Calculated properties

Task: estimate the r2SCAN with HSE06 band edges result for copper on the aluminum site in Cu₂Al₂SeS₃ in C2, monoclinic.
Answer: Franck–Condon relaxation energy on hole trapping by the -2 charge state 0.09 eV and luminescence band width at 300 K for capture of a hole by the defect with charge -2 0.16 eV

Task: estimate the r2SCAN+rVV10 with HSE06 band edges result for a native sulfur interstitial in 1T-HfS₂ in P3̄m1, trigonal.
Answer: relaxation energy for electron capture in charge state +2 0.98 eV, average phonon energy for electron capture in charge state +2 20 meV and classical electron capture barrier for charge state +2 0.01 eV

Q: What does DD-RSH-CAM give for nitrogen on the gallium site in Ga₇BN₈ in Cm, monoclinic (4b position, fractional coordinates 0.27, 0.25, 0.51) (remark: further charges may be stable)?
A: The Franck–Condon relaxation energy on hole trapping by the 0 charge state is 0.63 eV, the mean phonon energy of the q → q + 1 hole-capture transition with q = 0 is 71 meV and the lower limit on the Huang–Rhys factor for hole capture by a center of charge 0 is 8.9.

Task: estimate the DD-RSH-CAM result for a silicon atom occupying an oxygen lattice site in tetragonal BaTiO₃ in P4mm, tetragonal (1b position, fractional coordinates 0.5, 0.5, 0.04) (remark: By its imaginary polar vibration the perfect crystal would distort at 0 K, and these numbers are for the undistorted form).
Answer: Franck–Condon relaxation energy on hole trapping by the +3 charge state 1.66 eV, mean phonon energy of the q → q + 1 hole-capture transition with q = +3 54 meV and luminescence band width at 300 K for capture of a hole by the defect with charge +3 0.80 eV